Simulation summary

Task: estimate the r2SCAN+rVV10 and r2SCAN result for tetragonal C24H20BCs in I-42m (remark: signs depend on the cell's orientation).
Answer: piezoelectric constant e14 0.03 C/m2 and piezoelectric constant e36 0.02 C/m2